WC predicts that wurtzite BeTe [P6_3mc] has a conventional cell volume of 88.45 Å³ and a number of formula units Z of 2.